At the DFT (r2SCAN) level, InN shows a cell volume V of 62.55 Å³ and a number of atoms in the cell of 4.
At the DFT (LDA) level, monoclinic KRbLaYTe4 (P2/m) shows a volume of the unit cell (Z = 1) of 284.0 Å³ and a volume per atom of 35.50 Å³.
At the DFT (PBEsol) level, cubic perovskite MgTiO3 shows a unit cell volume of 55.21 Å³ and a number of formula units Z of 1.
According to hybrid DFT (HSE06), monoclinic NaSiH (P21/m) has a unit-cell volume of 101.3 Å³ and a number of formula units Z of 2.
According to HSEsol, orthorhombic Ni4B3 (Pnma) has a volume of the unit cell of 223.2 Å³ and a number of atoms in the cell of 28.
At the DFT (LDA) level, tetragonal ordered Cd0.5Zn0.5Te (P-4m2) shows a cell volume V of 122.6 Å³ and a number of atoms in the cell of 4.
According to r2SCAN0, cubic LiZnN (F-43m) has a unit cell volume of 113.3 Å³ and a number of atoms in the cell of 12.
At the r2SCAN+rVV10 level, monoclinic Na3NdTb2Se6 (C2/m) shows a cell volume of 619.2 Å³ and a number of formula units Z of 2.